HfZrSi2O8 (P2)
functional: DFT-PBE
unit cell volume: 137.8 Å³
number of formula units Z: 1
volume per atom: 11.48 Å³

LiI (Fm-3m, No. 225)
functional: SCAN
unit cell volume: 216.5 Å³
number of atoms in the cell: 8
volume per atom: 27.06 Å³

ZrSc7Sb4 (I-42m, No. 121)
functional: PET-OMAD-S (machine-learned potential)
unit cell volume (24 atoms): 536.4 Å³

Hf2ZrSnO8 (Cmmm, No. 65)
functional: DFT-PBE
unit cell volume (24 atoms): 307.0 Å³
volume per atom: 12.79 Å³

BaAgNiAl5 (C2/c)
functional: MACE-MPA-0 (machine-learned potential)
unit cell volume (32 atoms): 628.9 Å³
volume per atom: 19.65 Å³

Ag3CuY4Te8 (P-4, No. 81)
functional: DFT-r2SCAN
unit cell volume: 577.1 Å³
number of formula units Z: 1

Hf3ZrSi4Se2S2 (I4mm, No. 107)
functional: DFT-PBEsol
unit cell volume: 409.0 Å³
number of formula units Z: 2

NbN (Fm-3m, No. 225)
functional: PET-OMAD-S (machine-learned potential)
unit cell volume (8 atoms): 83.99 Å³
volume per atom: 10.50 Å³

LuScO3 (P3m1, No. 156)
functional: DFT-PBE
unit cell volume (Z = 1): 60.09 Å³

Rb2SrZnBi2 (R-3m, No. 166)
functional: DFT-HSE06
unit cell volume (hexagonal axes): 747.2 Å³
number of atoms in the cell: 18
volume per atom: 41.51 Å³

TiCrS4 (P2/m, No. 10)
functional: rev-vdW-DF2
unit cell volume (Z = 1): 105.8 Å³

Lu2Ge2O7 (C2/m, No. 12)
functional: DFT-PBEsol
unit cell volume (22 atoms): 297.7 Å³